Computed values

Zn2GeSiN4 (I-4), holes | r2SCAN + spin-orbit coupling | maximum power factor per unit relaxation time (PF/τ) at 300 K 53 ×10¹⁰ W/(m K² s) | maximum power factor per unit relaxation time (PF/τ) at 600 K 76 ×10¹⁰ W/(m K² s) | maximum power factor per unit relaxation time (PF/τ) at 900 K 80 ×10¹⁰ W/(m K² s)
MgIn₂(BO₃)₂ (P1̄, #2), 300 K | r2SCAN meta-GGA | κ-weighted median phonon group velocity for transport along the most conductive direction 2.1 km s⁻¹ | median lifetime of heat-carrying phonons along the direction of highest thermal conductivity 6.4 ps
MnHfF₆ (R3̄, #148) | r2SCAN+U | root-mean-square displacement of Mn along one axis at 0 K 0.045 Å | root-mean-square displacement of Hf along one axis at 0 K 0.033 Å | root-mean-square displacement of F along one axis at 0 K 0.073 Å
AgGa₄Al₇ (P3̄m1, #164) | r2SCAN meta-GGA | real permittivity ε′ at 633 nm -53 | imaginary dielectric function ε_2(633 nm) 22
BaNiSn (C2/m, #12) | r2SCAN+rVV10 | DOS at E_F with SOC 0.96 per eV per atom
TlTbSe₂ (R3̄m, #166), free carriers (electrons) | r2SCAN + spin-orbit coupling | maximum power factor per unit relaxation time (PF/τ) at 300 K 29 ×10¹⁰ W/(m K² s) | maximum power factor per unit relaxation time (PF/τ) at 600 K 74 ×10¹⁰ W/(m K² s) | maximum power factor per unit relaxation time (PF/τ) at 900 K 110 ×10¹⁰ W/(m K² s)
In2TeO6 (P321), In on Te's site, site 1a at 0 0 0, in the growth that favours it most | r2SCAN with HSE06 band edges | formation energy E_f of the defect with charge -3 for a Fermi level at the top of the valence band 12.56 eV
MgCrO4 (C2/m), at 300 K | r2SCAN meta-GGA | frequency ω at which the normalized cumulative κ_L reaches 50% 113 cm-1 | frequency ω at which the normalized cumulative κ_L reaches 90% 330 cm-1
BaIrO₄ (P1̄, #2) | r2SCAN meta-GGA | mean Ba Bader volume 24.8 Å3 | mean Ir Bader volume 11.2 Å3 | mean O Bader volume 15.0 Å3
Sc₄CoBi (C2/c, #15) | r2SCAN meta-GGA | absolute value of eQV_zz/h at the bismuth nucleus 278 MHz | maximum bismuth nuclear quadrupole resonance (NQR) frequency 46.2 MHz
AgZnVO₄ (I4̄, #82), Hᵢ defect, host decomposition products as atomic reservoirs | r2SCAN with HSE06 band edges | formation energy with the Fermi level at midgap 1.15 eV
ScHfTi₂Sb₂ (I4mm, #107), (1 0 0) surface plane, 9.9 Å slab | r2SCAN meta-GGA | workfunction 3.8 eV